Simulation summary

Calculations on CsCl-type YMg with r2SCAN yield a superconducting gap parameter Δ of 0.026 meV, a superconducting London penetration depth of 56 nm, a superconducting coherence length of 2200 nm, a phonon-enhanced Sommerfeld coefficient of 8.0 mJ/(K² mol of formula units), a D(E_F) including both spins of 1.23 per eV per atom and a plasma energy ħω_p of 4.2 eV.
Calculations on Mn5OF11 [P1] with HSE06 yield a computed minimum direct band gap of 1.61 eV.
With r²SCAN+rVV10, we obtain for a Rh₅Bi₈(110) slab [C2/m] a vacuum work function of 4.30 eV.
Calculations on Y₂SbSe [Pmmn] with r²SCAN+rVV10 yield a C11 of 130 GPa, a C12 of 19.5 GPa, a C13 of 71.2 GPa, a C22 of 183 GPa, a C23 of 19.1 GPa and a C33 of 133 GPa.